DFT results

Rb3NbO4 [I4/mmm] was studied in TASK (remark: doubtful), where its direction-averaged hole mass m_h (harmonic mean) equals 0.614 m_0. RbNa2NbO4 [I-42m] was studied in DFT (r2SCAN) (remark: doubtful), where its direction-averaged hole mass m_h (harmonic mean) equals 4.064 m_0. Within DFT-PBEsol, LaAu2GaO4 [C2/m] (remark: doubtful) is found to have a direction-averaged hole mass m_h (harmonic mean) of 0.596 m_0. Rb5AgO2Te [P4/mmm] was studied in DFT (r2SCAN) (remark: doubtful), where its direction-averaged hole mass m_h (harmonic mean) equals 2.131 m_0.